{"compound": "InTl4Br5", "space_group": "I4/m", "method": "SCAN+rVV10", "CBM effective mass [m_e]": 0.33}
{"compound": "RbAuSeSO8", "space_group": "P1", "method": "HSE06", "remark": "doubtful", "CBM effective mass [m_e]": 4.41}
{"compound": "Tl3Pr2AcS6", "space_group": "C2/m", "method": "r²SCAN+rVV10", "CBM effective mass [m_e]": 0.97}
{"compound": "Ta2K2O3F6", "space_group": "Pnma", "method": "r²SCAN", "CBM effective mass [m_e]": 2.50}
{"compound": "In2HfBr2I4", "space_group": "C2/m", "system": "+1.5% biaxial strain in the (100) plane", "method": "PBEsol", "CBM effective mass [m_e]": 0.95}
{"compound": "GaAl2P3Ge3S3", "space_group": "P31m", "method": "HSE06+D3(BJ)", "CBM effective mass [m_e]": 0.41}
{"compound": "Mg2RbCl5", "space_group": "Cmcm", "method": "r²SCAN+rVV10", "CBM effective mass [m_e]": 0.43}
{"compound": "UNd2K2S6", "space_group": "C2/m", "method": "r²SCAN+rVV10", "CBM effective mass [m_e]": 3.50}
{"compound": "VPaAgS4", "space_group": "Imma", "method": "r²SCAN", "CBM effective mass [m_e]": 5.40}
{"compound": "ordered Rb0.5K0.5CaSb", "space_group": "P4mm", "method": "r²SCAN", "CBM effective mass [m_e]": 0.69}
{"compound": "Ca2AcRuO6", "space_group": "Pc", "method": "r²SCAN", "CBM effective mass [m_e]": 12.00}
{"compound": "TaBiBa2O6", "space_group": "Pmm2", "system": "[010] axis strained uniaxially by -2%", "method": "PBEsol", "remark": "doubtful: the result may have an error that comes from the set-up or the analysis", "CBM effective mass [m_e]": 1.26}
{"compound": "SnRhHfLi", "space_group": "F-43m", "method": "LDA", "CBM effective mass [m_e]": 2.84}
{"compound": "Hg3AsSe4Br", "space_group": "P63mc", "method": "r²SCAN+rVV10", "CBM effective mass [m_e]": 0.23}
{"compound": "C17H20O3", "space_group": "P-1", "method": "r²SCAN+rVV10", "CBM effective mass [m_e]": 21.00}
{"compound": "ThCsS3", "space_group": "C2/m", "method": "r²SCAN+rVV10", "CBM effective mass [m_e]": 1.40}
{"compound": "MoLaO4", "space_group": "P4/nbm", "method": "r²SCAN+U", "CBM effective mass [m_e]": 1.20}
{"compound": "Zn3Hg3S4Te2", "space_group": "Cm", "method": "r²SCAN", "CBM effective mass [m_e]": 0.07}
{"compound": "HfLi2K2S4", "space_group": "C2/m", "system": "cell parameters taken from K2Li2HfSe4", "method": "HISS", "remark": "doubtful", "CBM effective mass [m_e]": 0.62}
{"compound": "ordered Cd0.125Zn0.875S0.625Se0.375", "space_group": "P3m1", "method": "HLE16", "CBM effective mass [m_e]": 0.26}
{"compound": "SnCdCu2SeS3", "space_group": "Cm", "method": "r²SCAN", "CBM effective mass [m_e]": 0.09}
{"compound": "BiLaLi2Te4", "space_group": "P2/m", "method": "SCAN", "CBM effective mass [m_e]": 0.26}
{"compound": "Hf2MnK2Se6", "space_group": "C2/m", "method": "r²SCAN+rVV10", "CBM effective mass [m_e]": 0.85}
{"compound": "Al4N3P", "space_group": "Cm", "method": "MN12-L", "CBM effective mass [m_e]": 0.32}